Computed values

With HSE06+D3, we obtain for rhombohedral CdIn4P4S [R3m, #160] a unit cell volume (hexagonal axes) of 741.9 Å³ and a number of formula units Z of 3.
With HSE06 hybrid DFT, we obtain for tetragonal Ge5N8Zn2 [P-42m, #111] a unit cell volume of 172.9 Å³, a number of atoms in the cell of 15 and a volume per atom of 11.53 Å³.
With PET-OMat-S (machine-learned potential), we obtain for Sn3SiGe4 [P-43m] a unit cell volume (8 atoms) of 222.5 Å³.
Calculations on tetragonal AsIn5P4 [I-4m2, #119] with PET-MAD-S 1.6+D3(BJ) (machine-learned potential) yield a unit cell volume (20 atoms) of 517.3 Å³.
With r²SCAN+SOC, we obtain for tetragonal Cu4HfY [P4/mmm, #123] a unit cell volume (Z = 1) of 96.46 Å³ and a volume per atom of 16.08 Å³.
Calculations on orthorhombic As3In4N [Amm2, #38] with WC yield a unit cell volume of 400.4 Å³, a number of atoms in the cell of 16 and a volume per atom of 25.03 Å³.
Calculations on cubic KPaF6 (potassium hexafluoroprotactinate(V)) [Fm-3m, #225] with DFT (PBEsol) yield a unit cell volume of 851.5 Å³ and a number of atoms in the cell of 32.
With DFT (PBEsol), we obtain for orthorhombic Al6Ga3HfZr2 [Fmmm, #69] a unit cell volume (48 atoms) of 820.2 Å³.
With PBE+D3(BJ), we obtain for trigonal Mo2Nb2S5Se3 [P3m1, #156] a unit cell volume (12 atoms) of 226.3 Å³.
Calculations on cubic Ca4Se3Te [Pm-3m, #221] with PET-MAD-S 1.6 (machine-learned potential) yield a unit cell volume of 222.8 Å³ and a number of formula units Z of 1.
With DFT (PBEsol), we obtain for rhombohedral Se8Sn3Zr [R-3m, #166] a unit cell volume (hexagonal axes, Z = 3) of 942.0 Å³.
With r2SCAN meta-GGA, we obtain for monoclinic InNa3Sc2Se6 [C2/m, #12] a unit cell volume (Z = 2) of 561.4 Å³.
Calculations on Cs2SCl4IBr [I4mm] with r²SCAN+D3(BJ)-ATM+SOC yield a unit cell volume of 576.0 Å³ and a number of formula units Z of 2.
With HSE06 hybrid DFT, we obtain for LaTlS2 [R-3m] a unit cell volume (hexagonal axes) of 353.5 Å³ and a number of formula units Z of 3.
With DFT (PBEsol), we obtain for trigonal AgBr2K [P-3m1, #164] a unit cell volume of 112.2 Å³, a number of formula units Z of 1 and a volume per atom of 28.04 Å³.
With r2SCAN meta-GGA, we obtain for GaTi [R-3m] a unit cell volume (hexagonal axes) of 93.90 Å³ and a number of atoms in the cell of 6.
With DFT-LDA, we obtain for cubic TiCl2 (titanium dichloride) [Fm-3m, #225] a unit cell volume of 219.8 Å³ and a number of atoms in the cell of 12.
Calculations on HfWSi2C4 [P3m1] with HSE06 hybrid DFT yield a unit cell volume (Z = 1) of 97.77 Å³.
Calculations on hexagonal AgPSr [P-6m2, #187] with PET-OMAD-S (machine-learned potential) yield a unit cell volume of 68.36 Å³ and a number of atoms in the cell of 3.
With SevenNet-l3i5 (machine-learned potential), we obtain for triclinic Co2NiPt3 [P1, #1] a unit cell volume of 81.03 Å³ and a number of atoms in the cell of 6.
Calculations on Nb3CN2 [P-62m] with r²SCAN+D3(BJ)-ATM yield a unit cell volume of 65.86 Å³ and a number of formula units Z of 1.
With r2SCAN meta-GGA, we obtain for cubic N16Pa15Sb [Im-3m, #229] a unit cell volume (64 atoms) of 980.5 Å³.
Calculations on GeZnSn2O6 [R3] with DFT (PBEsol) yield a unit cell volume (hexagonal axes, 30 atoms) of 444.1 Å³.
Calculations on tetragonal BeCd3Se4 [I-42m, #121] with DFT (PBEsol) yield a unit cell volume of 395.7 Å³ and a number of formula units Z of 2.